Calculations on Si30.3Zr6.1Al1.9O33.3N28.3 glass with r²SCAN+rVV10 (remark: a learned potential made the glass) yield a phonon contribution to the entropy at 300 K of 1.54 k_B per atom and a zero-point energy per atom of 101 meV atom⁻¹.
Calculations on Zn-Ge-W-O glass (cation ratio Zn:Ge:W = 54:30:16) with r²SCAN+rVV10 (remark: a learned potential made the glass) yield a phonon contribution to the entropy at 300 K of 2.60 k_B per atom and a zero-point energy per atom of 69.4 meV atom⁻¹.
Calculations on Si-Al-O glass (cation ratio Si:Al = 69:31) with r²SCAN+rVV10 (remark: a learned potential made the glass; the cells have voids) yield a phonon contribution to the entropy at 300 K of 1.71 k_B per atom and a zero-point energy per atom of 101 meV atom⁻¹.
With r²SCAN+rVV10, we obtain for Si0.292C0.708:H glass (28 at.% H, 2.037 g/cc) (remark: a learned potential made the glass; the alloy has partly unmixed) a phonon contribution to the entropy at 300 K of 1.009 k_B per atom and a zero-point energy per atom of 172 meV atom⁻¹.
Calculations on gallium-germanium-tellurium glass (16 at.% Ga, 18 at.% Ge and 66 at.% Te) with r²SCAN+rVV10 (remark: a learned potential made the glass) yield a phonon contribution to the entropy at 300 K of 5.53 k_B per atom and a zero-point energy per atom of 20.9 meV atom⁻¹.
Calculations on (Hf0.58Si0.42)O2 glass with r²SCAN+rVV10 (remark: a learned potential made the glass) yield a phonon contribution to the entropy at 300 K of 2.14 k_B per atom and a zero-point energy per atom of 82.9 meV atom⁻¹.
Calculations on amorphous Si95N5 at 2.368 g/cm³ with r²SCAN+rVV10 (remark: a learned potential made the glass) yield a phonon contribution to the entropy at 300 K of 2.42 k_B per atom and a zero-point energy per atom of 61.8 meV atom⁻¹.
Calculations on Al-Mg-Si-O glass (cation ratio Al:Mg:Si = 40:31:29) with r²SCAN+rVV10 (remark: a learned potential made the glass) yield a phonon contribution to the entropy at 300 K of 1.72 k_B per atom and a zero-point energy per atom of 91.0 meV atom⁻¹.
With r²SCAN+rVV10, we obtain for SnTe9 glass (remark: a learned potential made the glass) a phonon contribution to the entropy at 300 K of 6.29 k_B per atom and a zero-point energy per atom of 15.6 meV atom⁻¹.
With r²SCAN+rVV10, we obtain for amorphous Si56Ge23Na21 oxide (remark: a learned potential made the glass) a phonon contribution to the entropy at 300 K of 2.04 k_B per atom and a zero-point energy per atom of 91.0 meV atom⁻¹.
Calculations on Si-B-Zn-O glass (cation ratio Si:B:Zn = 54:36:10) with r²SCAN+rVV10 (remark: a learned potential made the glass; the cells have voids) yield a phonon contribution to the entropy at 300 K of 1.76 k_B per atom and a zero-point energy per atom of 110 meV atom⁻¹.
With r²SCAN+rVV10, we obtain for Zr-Sr-O glass (cation ratio Zr:Sr = 60:40) (remark: a learned potential made the glass) a phonon contribution to the entropy at 300 K of 2.66 k_B per atom and a zero-point energy per atom of 60.3 meV atom⁻¹.
With r²SCAN+rVV10, we obtain for C:H glass (6 at.% H, 3.468 g/cc) (remark: a learned potential made the glass; the glass is under strong stress) a phonon contribution to the entropy at 300 K of 0.324 k_B per atom and a zero-point energy per atom of 194 meV atom⁻¹.
Calculations on Y-doped ZrO2 glass (7 cation % Y) with r²SCAN+rVV10 (remark: a learned potential made the glass) yield a phonon contribution to the entropy at 300 K of 2.26 k_B per atom and a zero-point energy per atom of 67.7 meV atom⁻¹.
With r²SCAN+rVV10, we obtain for Si:H glass (38 at.% H, 1.868 g/cc) (remark: a learned potential made the glass) a phonon contribution to the entropy at 300 K of 1.88 k_B per atom and a zero-point energy per atom of 116 meV atom⁻¹.
With r²SCAN+rVV10, we obtain for Ti-Si-Nb-O glass (cation ratio Ti:Si:Nb = 47:31:22) (remark: a learned potential made the glass) a phonon contribution to the entropy at 300 K of 2.03 k_B per atom and a zero-point energy per atom of 83.1 meV atom⁻¹.
With DFT-r2SCAN, we obtain for non-crystalline iron-zirconium-gallium-molybdenum (66 at.% Fe, 17 at.% Zr, 10 at.% Ga and 7 at.% Mo) (remark: a learned potential made the glass) a phonon contribution to the entropy at 300 K of 3.90 k_B per atom and a zero-point energy per atom of 32.8 meV atom⁻¹.
Calculations on Hf-Si-Lu-Al-O glass (cation ratio Hf:Si:Lu:Al = 50:23:14:13) with r²SCAN+rVV10 (remark: a learned potential made the glass) yield a phonon contribution to the entropy at 300 K of 2.23 k_B per atom and a zero-point energy per atom of 77.6 meV atom⁻¹.
Calculations on non-crystalline iron-gallium-zirconium-boron (68 at.% Fe, 12 at.% Ga, 6 at.% Zr and 14 at.% B) with DFT-r2SCAN (remark: a learned potential made the glass) yield a phonon contribution to the entropy at 300 K of 3.34 k_B per atom and a zero-point energy per atom of 43.3 meV atom⁻¹.
With r²SCAN+rVV10, we obtain for Si-Al-Ti-Zr-O glass (cation ratio Si:Al:Ti:Zr = 65:18:11:6) (remark: a learned potential made the glass) a phonon contribution to the entropy at 300 K of 1.80 k_B per atom and a zero-point energy per atom of 97.0 meV atom⁻¹.
With DFT-r2SCAN, we obtain for titanium-magnesium-zirconium-nitrogen glass (30 at.% Ti, 28 at.% Mg, 23 at.% Zr and 19 at.% N) (remark: a learned potential made the glass; some cells are partly ordered) a phonon contribution to the entropy at 300 K of 3.21 k_B per atom and a zero-point energy per atom of 46.1 meV atom⁻¹.